Task: estimate the DFT-r2SCAN result for a Si₇As₅(101) slab (No. 10).
Answer: surface energy per unit area 0.25 J/m²

Task: estimate the DFT-r2SCAN result for the (100) surface of SrBrF5 (P-1).
Answer: surface energy per unit area 0.19 J/m²

Q: What does DFT-r2SCAN give for the (011) surface of Ag2ZnSiS4 (Pc)?
A: The surface energy per unit area is 0.33 J/m².

Task: estimate the r2SCAN+U result for a Ca₃Cr₃(PO₄)₄(100) slab (No. 2) (Ca termination above O).
Answer: surface energy per unit area 0.71 J/m²